r²SCAN run on La₆IrTe₂ (P6̄2m, #189) finished: elastic constant C33 = 88.04 GPa, elastic constant C44 = 32.46 GPa, Poisson's ratio (Hill average) = 0.283, longitudinal speed of sound in a polycrystal = 3.369 km/s, transverse speed of sound in a polycrystal = 1.853 km/s, elastic Debye temperature = 196.0 K
r2SCAN+rVV10 run on Cu(111) bonded to VN(110) finished: work of separation = 2.67 J/m², work of adhesion (at most twice the metal's surface energy) = 2.67 J/m², contact angle = 64 degrees, spacing = 2.02 Å
r2SCAN with HSE06 band edges run on CsLiCN₂ (P2/c, #13), substitutional K impurity at the Cs site, growth conditions giving the lowest defect formation energy finished: formation energy with Fermi level at valence band top (charge 0) = 0.22 eV, formation energy with Fermi level at valence band top (charge -1) = 4.10 eV, formation energy with Fermi level at valence band top (charge -2) = 8.44 eV
r²SCAN run on Bi3ScS6 (P21/m) finished: magnetic moment = 0.0 μB per atom
r²SCAN run on TaNi₄Pb (F4̄3m, #216) finished: density = 12.95 g/cm³, energy above competing phases = 265 meV/atom, cohesive energy = 4.86 eV/atom, states at Fermi level = 0.19 per eV per atom
r²SCAN run on CaIrSiN (P4/nmm, #129) finished: plasma frequency = 2.45 eV, rms Fermi velocity = 5.13 ×10⁵ m/s, resistivity times mean free path = 49.1 ×10⁻¹⁶ Ω m², lowest plasma frequency = 1.17 eV, highest plasma frequency = 2.89 eV, resistivity times mean free path along best axis = 36.9 ×10⁻¹⁶ Ω m²
r2SCAN+rVV10 run on Cs₃NbTe₂S₂ (Fmm2, #42) finished: elastic constant (C11) = 19.1 GPa, elastic constant (C12) = 15.8 GPa, elastic constant (C13) = 9.8 GPa, elastic constant (C22) = 24.9 GPa, elastic constant (C23) = 4.0 GPa, elastic constant (C33) = 26.6 GPa
r2SCAN+rVV10 with HSE06 band edges run on h-boron nitride (P6₃/mmc, #194), substitutional C impurity at the N site (remark: further charges may be stable; The perfect crystal gains by a distortion that a defect or a carrier set off in another calculation, so it is probably unstable at 0 K, and these numbers are for the undistorted form) finished: zero phonon line (hole capture at charge -1) = 2.46 eV, relaxation energy (hole capture at charge -1) = 0.32 eV, mean phonon energy (hole capture at charge -1) = 165 meV, lower bound on the Huang Rhys factor (hole capture at charge -1) = 2.0, classical barrier to nonradiative capture (hole capture at charge -1) = 3.53 eV, emission peak if radiative (hole capture at charge -1) = 2.14 eV
HSE06 + SOC run on C10H8AgClN2 (C2/c), holes finished: highest power factor over relaxation time (300 K) = 19 ×10¹⁰ W/(m K² s), highest power factor over relaxation time (600 K) = 27 ×10¹⁰ W/(m K² s), highest power factor over relaxation time (900 K) = 31 ×10¹⁰ W/(m K² s)
r²SCAN run on Fe3NiAl4 (P4/mmm), (100) surface, ending in half a plane of Al over Fe3Ni finished: surface energy = 2.1 J/m²
r²SCAN run on Y₂IrGeSi (C2/m, #12) finished: elastic constant (C44) = 76.3 GPa, elastic constant (C55) = 61.9 GPa, elastic constant (C66) = 86.8 GPa, elastic constant (C15) = -6.7 GPa, elastic constant (C25) = -0.3 GPa, elastic constant (C35) = 9.4 GPa
r2SCAN+rVV10 run on KAg₂Br₄ (C2/c, #15) finished: mean Bader charge (K) = 0.84 e, mean Bader charge (Ag) = 0.59 e, mean Bader charge (Br) = -0.51 e